First-principles data

r²SCAN predicts that Nb3WAl2B2 (P3m1) has a density of states within about 0.2 eV of the Fermi level of 0.373 states/eV per atom.

r2SCAN+rVV10 predicts that BaSiAs2(110) (I-42d) has a surface ionization energy of 4.00 eV.

r2SCAN with HSE06 band edges gives Er on Ca's site in Ca2PtSnO6 (P21/c) (remark: further charges may be stable) a unpaired electrons outside 4f shells (charge +1) of 0.00 and a unpaired electrons outside 4f shells (charge 0) of 1.

r²SCAN gives Cr2Zn9Ga3 (P-3m1) a states at the Fermi level per eV per atom of its element (Cr 3d) of 1.19, a states at the Fermi level per eV per atom of its element (Zn 3d) of 0.010, a states at the Fermi level per eV per atom of its element (Ga 4s) of 0.044 and a states at the Fermi level per eV per atom of its element (Ga 4p) of 0.36.

HSE gives ordered Ba0.5Sr0.5ZnSi0.75Ge0.25 (I4mm) (remark: doubtful) a density of states within about 0.4 eV of the Fermi level of 0.132 states/eV per atom.

r²SCAN predicts that NiAuAs2 (P-3m1) has a states at the Fermi level per eV per atom of its element (Ni 3d) of 0.41, a states at the Fermi level per eV per atom of its element (Au 5d) of 0.14, a states at the Fermi level per eV per atom of its element (As 4s) of 0.057 and a states at the Fermi level per eV per atom of its element (As 4p) of 0.35.

r2SCAN+rVV10 with HSE06 band edges predicts that Ar(111) deposited on ZnO(0001)B, coincidence cell 3 has a valence offset (film less substrate) of -5.23 eV and a conduction offset (film less substrate) of 2.66 eV.

GGA-PBEsol gives LaYCo2Ru2 (P-4m2) (remark: the magnetic order is undecided) a net magnetic moment of 0.00 μB per atom.

G₀W₀@HSE06 predicts that Ca2V3O8 (C2/m) has a least direct gap within one spin by G0W0 from HSE06 of 3.12 eV, a splitting of the conduction edge between the spins by G0W0 from HSE06 of 0.49 eV, a band gap by G0W0 from HSE06 of 2.86 eV and a splitting of the valence edge between the spins by G0W0 from HSE06 of 1.82 eV.

HSE gives BaSrLiRuO6 (F-43m) a Poisson's ratio (Hill average) of 0.312, a longitudinal speed of sound in a polycrystal of 5.181 km/s, a transverse speed of sound in a polycrystal of 2.708 km/s and an elastic Debye temperature of 389.8 K.

r2SCAN with HSE06 band edges gives a vacant zinc site (VZn) in CaZn2As2 (P-3m1) (growth conditions most conducive to defect formation) a formation energy with Fermi level at valence band top (charge 0) of 1.26 eV, a formation energy with Fermi level at valence band top (charge -1) of 1.28 eV and a formation energy with Fermi level at valence band top (charge -2) of 1.34 eV.

r2SCAN with HSE06 band edges gives an aluminum-on-magnesium substitution (AlMg) in double perovskite barium magnesium tungstate (Fm-3m) (remark: further charges may be stable) an emission width at 300 K (hole capture at charge 0) of 0.65 eV.